Calculated properties

cubic Y3Al5O12 in Ia-3d, N_i diffusion, garnet, +3 charge state | hybrid DFT (HSE06) | three-dimensional migration energy: 1.31 eV
tetragonal HfSiO4 in I41/amd, Sn_i diffusion, zircon-type, +4 charge state | hybrid DFT (HSE06) | E_mig along [0 0 1]: 1.42 eV